1. intermetallic Ni3Fe (100) (P4/nmm), 4.9 Å film: SOGGA net magnetic moment μ 1.23 Bohr magnetons per atom
2. Li3NiCoMnO6 (C2): HSE06+D3 (remark: in its own antiferromagnetic order) net magnetic moment μ 0.00 Bohr magnetons per atom
3. NiPd2O3 (nickel palladium oxide) (Pm): r2SCAN net magnetic moment μ 0.00 Bohr magnetons per atom
4. intermetallic Y2MgNi4Ga3 (P-4m2): r2SCAN net magnetic moment μ 0.00 Bohr magnetons per atom
5. AuSbO2 (C2/c): r2SCAN+rVV10 net magnetic moment μ 0.00 Bohr magnetons per atom
6. CuSO4 (C2/c): HSE06 net magnetic moment μ 0.17 Bohr magnetons per atom
7. Bi3SbO7 (P-1): HSE06 net magnetic moment μ 0.00 Bohr magnetons per atom
8. C7H6MnN4O2 (P21/c): r2SCAN+rVV10 net magnetic moment μ 0.00 Bohr magnetons per atom
9. NbPdSi (niobium palladium silicide) (Pnma): r2SCAN net magnetic moment μ 0.00 Bohr magnetons per atom
10. MgHfO3 (magnesium hafnium oxide) (P6_3cm): r2SCAN net magnetic moment μ 0.00 Bohr magnetons per atom
11. NiCoTe2 (Ibam): r2SCAN+rVV10 net magnetic moment μ 0.00 Bohr magnetons per atom
12. GdRhI (P-3m1): r2SCAN+rVV10 net magnetic moment μ 0.00 Bohr magnetons per atom
13. Cu2HgGeTe3S (Cm): r2SCAN net magnetic moment μ 0.00 Bohr magnetons per atom
14. intermetallic ScRhNi2 (P4/mmm): PBEsol+SOC net magnetic moment μ 0.19 Bohr magnetons per atom
15. Ru2IrO5 (ruthenium iridium oxide) (Pmn2_1): r2SCAN net magnetic moment μ 0.00 Bohr magnetons per atom
16. Li2Fe5(PO4)4 (P-1): r2SCAN+U net magnetic moment μ 0.00 Bohr magnetons per atom
17. Ca2MnO3 (calcium manganese oxide) (P-3m1): TASK net magnetic moment μ 0.83 Bohr magnetons per atom
18. intermetallic Y3Pd2Au3 (P4/mmm): r2SCAN+rVV10 net magnetic moment μ 0.00 Bohr magnetons per atom
19. Re3C2 (rhenium carbide) (P-6m2): r2SCAN net magnetic moment μ 0.00 Bohr magnetons per atom
20. CrV2ZnN (chromium vanadium zinc nitride) (P4/mmm): LDA (remark: doubtful) net magnetic moment μ 0.00 Bohr magnetons per atom
21. SrRhPuO6 (strontium rhodium plutonium oxide) (P-31c): r2SCAN+U net magnetic moment μ 0.00 Bohr magnetons per atom
22. Bi2(SO4)3 (C2/c): r2SCAN net magnetic moment μ 0.00 Bohr magnetons per atom
23. BaCePt2As2 (barium cerium platinum arsenide) (P-3m1): r2SCAN net magnetic moment μ 0.13 Bohr magnetons per atom
24. intermetallic Co5Ru2 (C2/m): PBEsol net magnetic moment μ 0.35 Bohr magnetons per atom
25. intermetallic ScHf2Al2 (P4/mbm): r2SCAN net magnetic moment μ 0.09 Bohr magnetons per atom
26. La6ReO12 (lanthanum rhenium oxide) (R-3): r2SCAN (remark: the magnetic order is undecided) net magnetic moment μ 0.05 Bohr magnetons per atom
27. RbVO3 (rubidium vanadium oxide) (Pbcm): r2SCAN+rVV10 net magnetic moment μ 0.00 Bohr magnetons per atom
28. RhMn3Te8 (rhodium manganese telluride) (R-3m), isolated sheet, 2 layers: rVV10 net magnetic moment μ 0.70 Bohr magnetons per atom
29. Li3BiO4 (lithium bismuth oxide) (P2/c): r2SCAN+rVV10 net magnetic moment μ 0.00 Bohr magnetons per atom
30. Y2CoVN4 (yttrium cobalt vanadium nitride) (P2_1): r2SCAN net magnetic moment μ 0.00 Bohr magnetons per atom
31. CoC (Fm-3m): r2SCAN+rVV10 net magnetic moment μ 0.22 Bohr magnetons per atom
32. Mo3Mn3C (molybdenum manganese carbide) (Fd-3m): r2SCAN net magnetic moment μ 0.41 Bohr magnetons per atom